Within r2SCAN+rVV10, a (010) slab of GaAlS2Se (Cm, monoclinic) (5.6 Å thick film) (remark: doubtful: the cells may differ in a second way, such as a distortion that only some of them made, so their differences needn't come from the stated change) is found to have a VBM depth below vacuum of 6.48 eV.
Within r2SCAN+rVV10, a (100) slab of BiS2 (P21, monoclinic) (S-terminated, with S and BiS beneath, from the bulk band edges) is found to have a VBM depth below vacuum of 5.75 eV.
A (111) slab of BaGa2B2O7 (Cmcm, orthorhombic) (terminated by half a plane of O, with GaB, O, O, half a plane of O and BO beneath, from the bulk band edges) was studied in r²SCAN, where its VBM depth below vacuum equals 7.77 eV.
Within r²SCAN, a (110) slab of Y3ScO6 (Ia-3, cubic) (YO3-terminated, with 2 Y beneath, from the bulk band edges) is found to have a VBM depth below vacuum of 4.81 eV.
A (001) slab of Ba2Cd(HPO4)2(H2PO4)2 (P21/c, monoclinic) (O-terminated, with O, Ba (out of BaO) and O beneath, from the bulk band edges) was studied in HSE06, where its VBM depth below vacuum equals 7.51 eV.
Within HSE06, a (10-14) slab of KYO2 (R-3m, rhombohedral) (O-terminated, with KY beneath, from the bulk band edges) is found to have a VBM depth below vacuum of 4.99 eV.
A (010) slab of Sr6Si2O (P21/c, monoclinic) (Sr-terminated, with Sr and Si beneath, from the bulk band edges) was studied in HSE06, where its VBM depth below vacuum equals 2.06 eV.
A 2D sheet of ordered GaTe0.25Se0.25S0.5 (uniaxial strain of +1.5% parallel to the shortest primitive vector, no Poisson relaxation) was studied in HSE06+D3(BJ) (remark: doubtful), where its VBM depth below vacuum equals 6.21 eV.
Within r2SCAN+U, a (110) slab of MgFeF4 (Cmmm, orthorhombic) (F-terminated, with Mg beneath, from the bulk band edges) is found to have a VBM depth below vacuum of 6.17 eV.
Within HSE06, a sheet of PtTeCl2 (P-1) (4 layers) is found to have a VBM depth below vacuum of 7.47 eV.
Within r²SCAN, a (010) slab of AgCu2AsS4 (Pmn21, orthorhombic) is found to have a VBM depth below vacuum of 5.42 eV.
Within r²SCAN, the (101) surface of stannite Cu2ZnGeS4 (I-42m) (ending in half a plane of Zn over S, from the bulk band edges) is found to have a VBM depth below vacuum of 5.02 eV.
A (001) slab of Cs2CoO3 (Cmce, orthorhombic) (CsO-terminated, with CsO and Co beneath, from the bulk band edges) was studied in HSE06, where its VBM depth below vacuum equals 4.97 eV.
Within r²SCAN, a (10-10) slab of Ra2SrPo3 (P-3m1, trigonal) (4.4 Å thick film) is found to have a VBM depth below vacuum of 4.35 eV.
A (100) slab of cubic ZnO2 (O-terminated, with Zn beneath, from the bulk band edges) was studied in r²SCAN, where its VBM depth below vacuum equals 5.63 eV.
Within HSE06, a (103) slab of BaMn2P2 (I4/mmm, tetragonal) (Mn-terminated, with P beneath, from the bulk band edges) is found to have a VBM depth below vacuum of 3.87 eV.
A (11-20) slab of AlSb3 (P3m1, trigonal) was studied in r2SCAN+rVV10, where its VBM depth below vacuum equals 4.61 eV.
The (010) surface of Mg2InPN4 (Pmn21) was studied in r²SCAN, where its VBM depth below vacuum equals 4.29 eV.
The (11-20) surface of Cd2Zn2S3Se (R3m) (6.0 Å film) was studied in PBEsol, where its VBM depth below vacuum equals 5.83 eV.
The (001) surface of BaSr3S4 (P4/mmm) (ending in SrS over SrS and SrS, from the bulk band edges) was studied in HSE06, where its VBM depth below vacuum equals 5.21 eV.
Within HSE06, a (010) slab of enargite Cu3AsS4 (Cu2S2-terminated, with CuAsS2 beneath, from the bulk band edges) is found to have a VBM depth below vacuum of 5.54 eV.
A (10-1) slab of Na2Mn(NH2)4 (P21/c, monoclinic) (H-terminated, with H (out of NaNH), NH2 (out of NaN3H3), H, NaN2H (out of NaN3H3), NaN (out of NaNH) and Mn beneath, from the bulk band edges) was studied in r²SCAN, where its VBM depth below vacuum equals 3.56 eV.
The (11-20) surface of MgHgS2 (P3m1) (ending in MgHgS2 over MgHgS2, from the bulk band edges) was studied in HSE06, where its VBM depth below vacuum equals 6.26 eV.
A (010) slab of CaMnF6 (C2/m, monoclinic) (5.7 Å thick film) was studied in r²SCAN, where its VBM depth below vacuum equals 8.57 eV.